r2SCAN+rVV10 gives cubic Rb$_2$SeCl$_6$ in Fm$\bar{3}$m a Bader partial charge averaged over Rb sites of 0.88 e, a Bader partial charge averaged over Se sites of 1.27 e and a Bader partial charge averaged over Cl sites of -0.51 e. r2SCAN+rVV10 predicts that monoclinic Ca$_2$MgSn$_3$Te$_6$ in C2/m has a Bader partial charge averaged over Ca sites of 1.45 e, a Bader partial charge averaged over Mg sites of 1.62 e, a Bader partial charge averaged over Sn sites of 0.78 e and a Bader partial charge averaged over Te sites of -1.14 e. r2SCAN meta-GGA gives tetragonal La$_2$Au$_4$InAl$_3$ in P$\bar{4}$m2 a Bader partial charge averaged over La sites of 1.63 e, a Bader partial charge averaged over Au sites of -2.01 e, a Bader partial charge averaged over In sites of 0.29 e and a Bader partial charge averaged over Al sites of 1.50 e. r2SCAN meta-GGA predicts that cubic Y$_{12}$Ni$_6$Sn in Im$\bar{3}$ has a Bader partial charge averaged over Y sites of 1.26 e, a Bader partial charge averaged over Ni sites of -1.88 e and a Bader partial charge averaged over Sn sites of -2.43 e. r2SCAN meta-GGA gives tetragonal Ta$_4$NiAl in P4/mcc a Bader partial charge averaged over Ta sites of 0.47 e and a Bader partial charge averaged over Ni sites of -1.41 e. r2SCAN+U+rVV10 gives triclinic KCrSn$_2$Br$_8$ in P$\bar{1}$ a Bader partial charge averaged over K sites of 0.87 e, a Bader partial charge averaged over Cr sites of 1.48 e, a Bader partial charge averaged over Sn sites of 1.20 e and a Bader partial charge averaged over Br sites of -0.60 e. r2SCAN+rVV10 predicts that C10H12BrNO3 in P21 has a Bader partial charge averaged over C sites of 0.31 e, a Bader partial charge averaged over H sites of 0.15 e, a Bader partial charge averaged over O sites of -1.16 e, a Bader partial charge averaged over N sites of -1.32 e and a Bader partial charge averaged over Br sites of -0.08 e. r2SCAN meta-GGA gives orthorhombic Ba$_2$PbSi$_2$O$_6$(SO$_4$) in Pnma a Bader partial charge averaged over Ba sites of 1.70 e, a Bader partial charge averaged over Pb sites of 1.38 e, a Bader partial charge averaged over Si sites of 3.33 e, a Bader partial charge averaged over S sites of 4.06 e and a Bader partial charge averaged over O sites of -1.55 e. r2SCAN meta-GGA predicts that hexagonal Mg$_3$CoAl$_3$Ge$_2$ in P$\bar{6}$2m has a Bader partial charge averaged over Mg sites of 1.60 e, a Bader partial charge averaged over Co sites of -3.84 e, a Bader partial charge averaged over Al sites of 1.29 e and a Bader partial charge averaged over Ge sites of -2.41 e. r2SCAN meta-GGA predicts that tetragonal Ti$_2$InGa in P4/mmm has a Bader partial charge averaged over Ti sites of 0.89 e, a Bader partial charge averaged over In sites of -0.83 e and a Bader partial charge averaged over Ga sites of -0.95 e. r2SCAN+rVV10 predicts that HfTe3 in Cmcm has a Bader partial charge averaged over Hf sites of 1.76 e and a Bader partial charge averaged over Te sites of -0.59 e. r2SCAN+rVV10 predicts that monoclinic Pb$_3$SnCl$_8$ in C2 has a Bader partial charge averaged over Pb sites of 1.36 e, a Bader partial charge averaged over Sn sites of 1.31 e and a Bader partial charge averaged over Cl sites of -0.67 e. r2SCAN meta-GGA gives orthorhombic Y$_2$Pd$_3$Ga$_4$ in Cmce a Bader partial charge averaged over Y sites of 1.65 e, a Bader partial charge averaged over Pd sites of -0.96 e and a Bader partial charge averaged over Ga sites of -0.11 e. r2SCAN+rVV10 predicts that monoclinic C$_5$H$_8$AgBrN$_2$ in C2/m has a Bader partial charge averaged over Ag sites of 0.36 e, a Bader partial charge averaged over C sites of 0.45 e, a Bader partial charge averaged over N sites of -1.34 e, a Bader partial charge averaged over H sites of 0.08 e and a Bader partial charge averaged over Br sites of -0.59 e. r2SCAN+U+rVV10 gives monoclinic Tl$_3$In$_3$CrCl$_8$ in C2/m a Bader partial charge averaged over Tl sites of 0.73 e, a Bader partial charge averaged over In sites of 0.79 e, a Bader partial charge averaged over Cr sites of 1.40 e and a Bader partial charge averaged over Cl sites of -0.75 e. r2SCAN meta-GGA gives SrIr2 in Fd-3m a Bader partial charge averaged over Sr sites of 1.33 e and a Bader partial charge averaged over Ir sites of -0.67 e. r2SCAN meta-GGA gives hexagonal Hf$_6$BSb$_2$ in P$\bar{6}$2m a Bader partial charge averaged over Hf sites of 0.94 e, a Bader partial charge averaged over B sites of -2.00 e and a Bader partial charge averaged over Sb sites of -1.81 e. r2SCAN meta-GGA predicts that LiUN2 in I41/amd has a Bader partial charge averaged over Li sites of 0.88 e, a Bader partial charge averaged over U sites of 2.40 e and a Bader partial charge averaged over N sites of -1.64 e. r2SCAN meta-GGA gives BaAu8Zn4 in I4/mmm a Bader partial charge averaged over Ba sites of 1.32 e, a Bader partial charge averaged over Au sites of -0.43 e and a Bader partial charge averaged over Zn sites of 0.52 e. r2SCAN meta-GGA predicts that cubic magnesium nitrate (Mg(NO$_3$)$_2$) in Pa$\bar{3}$ has a Bader partial charge averaged over Mg sites of 1.79 e, a Bader partial charge averaged over N sites of 0.94 e and a Bader partial charge averaged over O sites of -0.61 e. r2SCAN meta-GGA gives Sc3RuAu2 in P4/mmm a Bader partial charge averaged over Sc sites of 1.59 e, a Bader partial charge averaged over Ru sites of -1.71 e and a Bader partial charge averaged over Au sites of -1.53 e. r2SCAN+rVV10 gives monoclinic potassium hexaiodorhenate(IV) (K$_2$ReI$_6$) in P2$_1$/c a Bader partial charge averaged over K sites of 0.84 e, a Bader partial charge averaged over Re sites of 1.03 e and a Bader partial charge averaged over I sites of -0.45 e. r2SCAN+rVV10 predicts that rhombohedral Y$_8$CP$_3$Te$_4$ in R$\bar{3}$m has a Bader partial charge averaged over Y sites of 1.76 e, a Bader partial charge averaged over C sites of -2.38 e, a Bader partial charge averaged over P sites of -2.05 e and a Bader partial charge averaged over Te sites of -1.39 e. r2SCAN meta-GGA predicts that tetragonal ZrTaMnRu in P4mm has a Bader partial charge averaged over Zr sites of 1.38 e, a Bader partial charge averaged over Ta sites of 0.94 e, a Bader partial charge averaged over Mn sites of -0.88 e and a Bader partial charge averaged over Ru sites of -1.44 e. r2SCAN+U+rVV10 gives trigonal Rb$_2$LiCrBr$_6$ in P$\bar{3}$m1 a Bader partial charge averaged over Rb sites of 0.87 e, a Bader partial charge averaged over Li sites of 0.90 e, a Bader partial charge averaged over Cr sites of 1.49 e and a Bader partial charge averaged over Br sites of -0.69 e. r2SCAN meta-GGA gives Ca2Ni6P3 in P-62m a Bader partial charge averaged over Ca sites of 1.37 e, a Bader partial charge averaged over Ni sites of -0.06 e and a Bader partial charge averaged over P sites of -0.79 e. r2SCAN meta-GGA gives ScHf5 in Cm a Bader partial charge averaged over Sc sites of 1.20 e and a Bader partial charge averaged over Hf sites of -0.24 e. r2SCAN+rVV10 gives orthorhombic C$_5$H$_3$ClCuN$_2$O$_2$ in Pbcm a Bader partial charge averaged over Cu sites of 1.18 e, a Bader partial charge averaged over C sites of 0.83 e, a Bader partial charge averaged over O sites of -1.21 e, a Bader partial charge averaged over N sites of -1.32 e, a Bader partial charge averaged over H sites of 0.15 e and a Bader partial charge averaged over Cl sites of -0.73 e. r2SCAN meta-GGA gives cubic TaNbWMn in F$\bar{4}$3m a Bader partial charge averaged over Ta sites of 0.62 e, a Bader partial charge averaged over Nb sites of 0.76 e, a Bader partial charge averaged over W sites of -1.02 e and a Bader partial charge averaged over Mn sites of -0.36 e. r2SCAN meta-GGA gives orthorhombic TaMo$_2$B$_4$ in Immm a Bader partial charge averaged over Ta sites of 1.60 e, a Bader partial charge averaged over Mo sites of 0.73 e and a Bader partial charge averaged over B sites of -0.76 e. r2SCAN meta-GGA gives tetragonal VMnB$_4$ in I$\bar{4}$m2 a Bader partial charge averaged over V sites of 1.31 e, a Bader partial charge averaged over Mn sites of 1.02 e and a Bader partial charge averaged over B sites of -0.58 e. r2SCAN meta-GGA gives tetragonal CaY$_4$Pt$_5$ in P4/mmm a Bader partial charge averaged over Ca sites of 1.38 e, a Bader partial charge averaged over Y sites of 1.75 e and a Bader partial charge averaged over Pt sites of -1.68 e.